Simulation summary

Mg14AgSb [P-6m2] was studied in PBEsol, where its volume of the conventional unit cell (16 atoms) equals 347.9 Å³ and its volume per atom equals 21.74 Å³.
Within PET-OMat-S (machine-learned potential), WNi3Zn2 [P4/mmm] is found to have a volume of the conventional unit cell (Z = 1) of 74.92 Å³.
Within LDA, La2Pd4As3P [Amm2] is found to have a volume of the conventional unit cell of 364.4 Å³ and a number of atoms in the cell of 20.
Cs2TiCl6 [P-3m1] was studied in PET-OMat-S (machine-learned potential), where its volume of the conventional unit cell equals 290.9 Å³ and its number of formula units Z equals 1.